According to r²SCAN, Ba$_4$InSbO$_8$ [Cmmm, #65] (at 300 K) has a lattice thermal conductivity within one 100 nm grain (a) of 2.7 W/(m K), a lattice thermal conductivity within one 100 nm grain (b) of 2.1 W/(m K) and a lattice thermal conductivity within one 100 nm grain (c) of 2.6 W/(m K).

At the r²SCAN level, SrCaSn [Pnma, #62] (at 600 K) shows a lattice thermal conductivity within one 100 nm grain (a) of 0.79 W/(m K), a lattice thermal conductivity within one 100 nm grain (b) of 0.93 W/(m K) and a lattice thermal conductivity within one 100 nm grain (c) of 0.84 W/(m K).

According to r²SCAN, CuAlS2 [P-4m2] (at 600 K) has a lattice thermal conductivity within one 100 nm grain (a) of 3.2 W/(m K), a lattice thermal conductivity within one 100 nm grain (b) of 3.2 W/(m K) and a lattice thermal conductivity within one 100 nm grain (c) of 1.7 W/(m K).

According to r2SCAN+rVV10, BiOF [Pnma, #62] (at 300 K) has a lattice thermal conductivity within one 100 nm grain (a) of 1.4 W/(m K), a lattice thermal conductivity within one 100 nm grain (b) of 2.6 W/(m K) and a lattice thermal conductivity within one 100 nm grain (c) of 1.2 W/(m K).

At the r²SCAN level, ZnBeS$_2$ [P3m1, #156] (at 300 K) shows a lattice thermal conductivity within one 100 nm grain (a) of 14 W/(m K), a lattice thermal conductivity within one 100 nm grain (b) of 14 W/(m K) and a lattice thermal conductivity within one 100 nm grain (c) of 7.1 W/(m K).

At the r²SCAN level, grossite (CaAl$_4$O$_7$) (at 600 K) shows a lattice thermal conductivity within one 100 nm grain (a) of 2.9 W/(m K), a lattice thermal conductivity within one 100 nm grain (b) of 2.8 W/(m K) and a lattice thermal conductivity within one 100 nm grain (c) of 3.8 W/(m K).

According to r²SCAN, rhombohedral NdOF (at 300 K) has a lattice thermal conductivity within one 100 nm grain (a) of 6.0 W/(m K), a lattice thermal conductivity within one 100 nm grain (b) of 6.0 W/(m K) and a lattice thermal conductivity within one 100 nm grain (c) of 3.7 W/(m K).

At the r2SCAN+U level, BaCrP$_2$O$_7$ [P$\bar{1}$, #2] (at 300 K) shows a lattice thermal conductivity within one 100 nm grain (a) of 3.0 W/(m K), a lattice thermal conductivity within one 100 nm grain (b) of 0.90 W/(m K) and a lattice thermal conductivity within one 100 nm grain (c) of 1.4 W/(m K).

At the r²SCAN level, beta-NaFeO2-type LiGaS$_2$ (at 600 K) shows a lattice thermal conductivity within one 100 nm grain (a) of 3.4 W/(m K), a lattice thermal conductivity within one 100 nm grain (b) of 3.0 W/(m K) and a lattice thermal conductivity within one 100 nm grain (c) of 3.8 W/(m K).

According to r²SCAN, Mg$_6$Sn$_2$Si [Immm, #71] (at 300 K) has a lattice thermal conductivity within one 100 nm grain (a) of 3.4 W/(m K), a lattice thermal conductivity within one 100 nm grain (b) of 3.0 W/(m K) and a lattice thermal conductivity within one 100 nm grain (c) of 2.6 W/(m K).

According to r2SCAN+U, brownmillerite-type Ca$_2$FeGaO$_5$ (at 600 K) has a lattice thermal conductivity within one 100 nm grain (a) of 1.9 W/(m K), a lattice thermal conductivity within one 100 nm grain (b) of 2.0 W/(m K) and a lattice thermal conductivity within one 100 nm grain (c) of 2.0 W/(m K).

According to r2SCAN+rVV10, Cs$_2$Y$_2$PaSe$_6$ [C2/m, #12] (at 300 K) has a lattice thermal conductivity within one 100 nm grain (a) of 1.3 W/(m K), a lattice thermal conductivity within one 100 nm grain (b) of 1.3 W/(m K) and a lattice thermal conductivity within one 100 nm grain (c) of 0.75 W/(m K).